Pb2Cd2S3Te (space group Amm2) by PET-MAD-S 1.6 (machine-learned potential) → unit cell volume (16 atoms) 489.7 Å³